When the yttrium manganese nickel arsenide Y2MnNi4As3 (P-4m2, tetragonal) is calculated with DFT-PBEsol, the cell length a is 3.929 angstrom, the unit-cell parameter c is 9.828 angstrom, the crystal density is 7.577 g/cm³ and the average distance from each atom to its closest neighbor is 2.456 angstrom.

We ran r2SCAN+D3(BJ) on Pt3ZrTeSe7 (P3m1, trigonal) (at p = 1 GPa) and found that its cell length a is 3.773 angstrom, its unit-cell parameter c is 21.47 angstrom, its crystal density is 8.514 g/cm³, its average distance from each atom to its closest neighbor is 2.574 angstrom, its shortest Se–X distance (X in the first shell) is 2.515 angstrom and its first-shell Se bond distance (max.) is 2.690 angstrom.